Calculated properties

Formula, Symmetry, Functional, Result
Sc3TaN4, Cmmm, r2SCAN, Im ε_inter at ħω = 0.5 eV 13; Im ε_inter at ħω = 0.75 eV 3.3; Im ε_inter at ħω = 1 eV 6.7; Im ε_inter at ħω = 1.25 eV 9.3; Im ε_inter at ħω = 1.5 eV 4.6; Im ε_inter at ħω = 2 eV 1.5
MgGa2, No. 194, r2SCAN, Im ε_inter at ħω = 3 eV 26; Im ε_inter at ħω = 5 eV 3.4
V2AuC, No. 166, r2SCAN, Im ε_inter at ħω = 0.5 eV 40; Im ε_inter at ħω = 0.75 eV 31; Im ε_inter at ħω = 1 eV 36; Im ε_inter at ħω = 1.25 eV 34; Im ε_inter at ħω = 1.5 eV 27; Im ε_inter at ħω = 2 eV 31
SrLaPd4, No. 216, r2SCAN, Im ε_inter at ħω = 0.5 eV 12; Im ε_inter at ħω = 0.75 eV 21; Im ε_inter at ħω = 1 eV 32; Im ε_inter at ħω = 1.25 eV 34; Im ε_inter at ħω = 1.5 eV 29; Im ε_inter at ħω = 2 eV 21
Mg3AuAl3Ge2, No. 189, r2SCAN, Im ε_inter at ħω = 0.5 eV 8.9; Im ε_inter at ħω = 0.75 eV 9.5; Im ε_inter at ħω = 1 eV 5.0; Im ε_inter at ħω = 1.25 eV 21; Im ε_inter at ħω = 1.5 eV 31; Im ε_inter at ħω = 2 eV 38
Mg6GaBi, Amm2, r2SCAN, Im ε_inter at ħω = 3 eV 8.4; Im ε_inter at ħω = 5 eV 1.6
Hf3Se, No. 63, r2SCAN, Im ε_inter at ħω = 3 eV 15; Im ε_inter at ħω = 5 eV 9.4
SrRuSi2, P21/m, r2SCAN, Im ε_inter at ħω = 3 eV 11; Im ε_inter at ħω = 5 eV 6.6